With r²SCAN, we obtain for Sc4AlN5 (#36) a density of 4.09 g/cm³, an energy above competing phases of 39 meV/atom and a cohesive energy of 6.40 eV/atom.
Calculations on an amorphous solid of 10.0% Ga, 25.0% Ge, 65.0% Se by atoms with r2SCAN+rVV10 (remark: a learned potential made the glass) yield a density of 4.31 g/cm³.
With vdW-DF3-opt2, we obtain for Nb4C3S2 (#164) a density of 6.44 g/cm³, an energy above competing phases of 13 meV/atom and a states at Fermi level of 0.22 per eV per atom.
Calculations on Cr5C2Se (#1) with r²SCAN yield a density of 6.07 g/cm³, an energy above competing phases of 150 meV/atom, a cohesive energy of 4.43 eV/atom and a states at Fermi level of 0.41 per eV per atom.
With r2SCAN+rVV10, we obtain for SiBZrOxNy glass (Si:B:Zr = 66:25:9, O:N = 83:17) (remark: a learned potential made the glass) a density of 2.532 g/cm³, a Young's modulus of 74.949 GPa, a mean coordination of the cations of 3.846, a mean bond length of 1.648 Å and a formation energy of -2.549 eV/atom.
Calculations on ZrVP (#189) with PBEsol yield a density of 6.396 g/cm³, a mean distance to the nearest neighbour of 2.528 Å, a lattice constant a of 6.667 Å, a lattice constant c of 3.503 Å and a mean distance from the V site to its 12 nearest neighbours of 2.767 Å.
With r2SCAN+U, we obtain for TiTaO4 (#109) a density of 7.09 g/cm³ and an energy above competing phases of -46 meV/atom.
Calculations on Ge38S43Sb19 glass with r2SCAN+rVV10 (remark: a learned potential made the glass) yield a density of 4.231 g/cm³, a Young's modulus of 34.0 GPa, a mean coordination of 2.96, a mean bond length of 2.461 Å and a formation energy of -0.113 eV/atom.
Calculations on (NH4)2PtCl6 (#225) with r2SCAN+rVV10 yield a density of 3.21 g/cm³, an energy above competing phases of 6 meV/atom and a cohesive energy of 3.22 eV/atom. Experimentally, it has a density of 3065 kg/m³ (293 K).
With r²SCAN, we obtain for Nd2Zn6Ge3 (P-62m) a density of 7.31 g/cm³, an energy above competing phases of -17 meV/atom and a states at Fermi level of 0.12 per eV per atom.
Calculations on TlB4O6 (#148) with r²SCAN yield a density of 4.29 g/cm³, an energy above competing phases of 77 meV/atom and a cohesive energy of 6.23 eV/atom.
Calculations on Mn2Os3C (#187) with r²SCAN yield a density of 16.02 g/cm³, an energy above competing phases of 156 meV/atom, a cohesive energy of 6.32 eV/atom and a states at Fermi level of 0.56 per eV per atom.
Calculations on BaMnRuP2 (#129) with r²SCAN yield a density of 5.72 g/cm³, an energy above competing phases of 4 meV/atom, a cohesive energy of 4.73 eV/atom and a states at Fermi level of 0.26 per eV per atom.
Calculations on K2PdBr4Cl2 (#12) with r2SCAN+rVV10 yield a density of 3.83 g/cm³.
Calculations on Y7Ni2Se2 (#44) with r²SCAN yield a density of 5.486 g/cm³, a mean distance to the nearest neighbour of 2.859 Å, a lattice constant a of 3.820 Å, a lattice constant b of 15.16 Å, a lattice constant c of 9.380 Å and a mean distance from Se to its 7 nearest neighbours of 3.037 Å.
With r2SCAN+rVV10, we obtain for La0.78Zr0.22O1.61 glass (remark: a learned potential made the glass) a density of 6.050 g/cm³, a Young's modulus of 83.759 GPa, a mean coordination of the cations of 6.442, a mean bond length of 2.394 Å and a formation energy of -3.687 eV/atom.